Simulation summary

According to MS1, CaNi2GeSi [P4/nmm, No. 129] has a DOS within ~0.2 eV of EF of 0.507 states/eV per atom.